Simulation summary

compound; space group; theory; result
Be3Zn2Se5; R3m; r²SCAN; unit cell volume (hexagonal axes, Z = 3) 582.2 Å³
AlAu5Li; P4/mmm, tetragonal; OFR2; volume of the unit cell (Z = 1) 118.5 Å³
La2Ni2Se5; C2, monoclinic; r2SCAN+rVV10; unit cell volume (36 atoms) 774.4 Å³
AuPd2Si4; R-3m, rhombohedral; GGA-PBEsol; "volume of the conventional unit cell (hexagonal axes) 339.2 Å³; number of atoms in the cell 21"